| compound | symmetry | system | functional | remark | result |
|---|---|---|---|---|---|
| Bi5HfO7(NO3)4F | P1 | - | hybrid DFT (HSE06) | - | calculated least direct gap 3.98 eV; calculated band gap with spin-orbit coupling 3.00 eV |
| Ti4O7 | P1 | - | hybrid DFT (HSE06) | - | sizes of the largest moments within atomic spheres (Ti) 0.63 μB |
| RbYSe2O8 | P-3m1 | - | hybrid DFT (HSE06) | - | calculated band gap 6.08 eV |
| Li8Nb2O9 | P-1 | Co on Li's site, site 2i at 0.29 0.63 0.05 | r2SCAN with HSE06 band edges | further charges may be stable | zero phonon line (hole capture at charge 0) 3.56 eV; relaxation energy (hole capture at charge 0) 1.13 eV; mean phonon energy (hole capture at charge 0) 61 meV; lower bound on the Huang Rhys factor (hole capture at charge 0) 18.5; classical barrier to nonradiative capture (hole capture at charge 0) 1.29 eV; emission peak if radiative (hole capture at charge 0) 2.42 eV |
| In2Au2Ni3 (0001) | R-3m | 6.7 Å film | HSEsol | doubtful | density of states within about 0.2 eV of the Fermi level 0.382 states/eV per atom |
| SrMnSe2O8 | R-3 | - | r2SCAN+U | - | bulk over shear modulus 2.02; longitudinal sound speed 4.63 km/s; transverse sound speed 2.53 km/s; mean sound speed 2.82 km/s; Debye temperature 354 K; minimum lattice thermal conductivity 0.96 W/(m K) |
| Pd9Si2 | Pnma | - | DFT (r2SCAN) | - | elastic constant (C11) 272 GPa; elastic constant (C12) 130 GPa; elastic constant (C13) 139 GPa; elastic constant (C22) 247 GPa; elastic constant (C23) 146 GPa; elastic constant (C33) 259 GPa |
| Ga3Y2 | Cmcm | - | DFT (r2SCAN) | - | elastic constant (C11) 114 GPa; elastic constant (C12) 39.4 GPa; elastic constant (C13) 40.9 GPa; elastic constant (C22) 178 GPa; elastic constant (C23) 39.7 GPa; elastic constant (C33) 177 GPa |